We ran r2SCAN on MgPt2 in I4_1/amd and found that its average QTAIM atomic volume of Mg is 5.1 Å^3 and its average QTAIM atomic volume of Pt is 20.5 Å^3. We ran r2SCAN+rVV10 with HSE06 band edges on the orthorhombic GeS (100)/rhombohedral NiBr2 (0001) interface and found that its barrier height for holes going from the film to the substrate is 2.02 eV and its barrier height for electrons going from the substrate to the film is 0.43 eV. We ran r2SCAN+rVV10 with HSE06 band edges on a native Zn interstitial in ordered Hg0.25Zn0.75Te in Pmn2_1 (remark: further charges may be stable) and found that its number of unpaired electrons (q = +2) is 0.00, its number of unpaired electrons (q = +1) is 1 and its number of unpaired electrons (q = 0) is 0.00. When SrRhPdSi2 in I-4m2 is calculated with r2SCAN, the real part of the dielectric constant at a wavelength of 633 nm is -4.3 and the imaginary dielectric function ε2(633 nm) is 9.8. We ran HSE06 on AgNpO4 in P2_1/c and found that its calculated electronic band gap is 2.50 eV. We ran an estimate of Ce³⁺'s light (r2SCAN+U ΔSCF and a learned potential's force constants, scaled to measurement) on melilite-type Y2Be2SiO7 and found that its est. Ce(III) 5d-to-4f transition energy in emission is 3.16 eV. We ran r2SCAN on BaAg7Zn5 in Imm2 and found that its bare Drude plasma energy is 5.38 eV, its minimum Drude plasma frequency over polarization directions is 5.16 eV, its negative of the ratio of the real to the imaginary part of the permittivity at 633 nm is 1.4, its αs (opaque sample) is 22 %, its luminous transmittance T_lum for a 10 nm thin film is 32 % and its hyperbolic window width is 0.00 eV. We ran r2SCAN + spin-orbit coupling on BaCrWO6 in C2 and found that its spin-only magnetisation is 0.18 T. When ordered Sr0.5Ca0.5ScPO in Pm is calculated with HSE06, the formation energy from the elements is -2.24 eV atom⁻¹. We ran r2SCAN on PdAu2 in I4/mmm and found that its principal component of the electric field gradient at the palladium site is 0.19 ×10²¹ V/m², its Pd quadrupolar asymmetry parameter ηQ is 0.00, its Pd quadrupolar coupling magnitude is 3.08 MHz and its frequency of the uppermost Pd NQR line is 0.923 MHz. When TmMn2 in P6_3/mmc is calculated with r2SCAN, the real part of the dielectric constant at a wavelength of 633 nm is -1.4 and the imaginary dielectric function ε2(633 nm) is 17. When BiMnSbO6 in P-31c is calculated with r2SCAN+U, the Mn quadrupolar coupling magnitude is 2.80 MHz, the frequency of the uppermost Mn NQR line is 0.840 MHz, the principal component of the electric field gradient at the antimony site is 5.25 ×10²¹ V/m², the Sb quadrupolar asymmetry parameter ηQ is 0.01, the Sb quadrupolar coupling magnitude is 68.9 MHz and the frequency of the uppermost Sb NQR line is 20.7 MHz.